Calculated properties

With r2SCAN+U+rVV10, we obtain for FeZrF7 [Cmme] a unit-cell volume of 436.3 Å³ and a number of atoms in the cell of 36.
With vdW-DF2, we obtain for MgBi2F12 [P-1] a unit cell volume of 218.3 Å³, a number of formula units Z of 1 and a volume per atom of 14.55 Å³.